Simulation summary

[GGA-PBEsol] Mn6Si3Ge (space group R3m, #160), pressure: 12 GPa: mean density of states in a window of roughly ±0.2 eV centred on EF = 0.952 states/eV per atom, spin polarization near EF = 55.84 %, largest atomic spin magnetic moment = 0.941 Bohr magnetons
[HSE] LiY2Cu2 (space group P4/mbm), at 8 GPa (remark: doubtful): mean density of states in a window of roughly ±0.2 eV centred on EF = 0.612 states/eV per atom
[r2SCAN+rVV10] PbTe2 (space group I4/mcm), +6.75% shear strain between [110] and [001]: mean density of states in a window of roughly ±0.2 eV centred on EF = 0.065 states/eV per atom
[r²SCAN] Zn3AuIr2 (space group P4/mmm, #123): mean density of states in a window of roughly ±0.2 eV centred on EF = 0.260 states/eV per atom
[BEEF-vdW] AlPt2Hf (space group Fm-3m, #225): mean density of states in a window of roughly ±0.2 eV centred on EF = 0.538 states/eV per atom, avg. Fermi velocity vF = 6.318 10⁵ m/s
[GGA-PBEsol] Cu5Cr (space group P4/mmm, #123), with the lattice vectors of CrNi5: mean density of states in a window of roughly ±0.2 eV centred on EF = 0.489 states/eV per atom
[WC] Al3Ru2 (space group I4/mmm, #139), [100] axis strained by +1.5%, remaining dimensions unchanged (remark: doubtful: the average over energy may be far from the value at the Fermi level itself, and can even change the other way): mean density of states in a window of roughly ±0.2 eV centred on EF = 0.260 states/eV per atom
[HSE] Ba3Mg3In2Ga (space group P-62m), +3% biaxial strain in the (11-20) plane, other dimensions held: mean density of states in a window of roughly ±0.2 eV centred on EF = 0.827 states/eV per atom, strain energy Es = 10.54 meV atom⁻¹, mean in-plane stress σ∥ (positive = tensile) = 1.601 GPa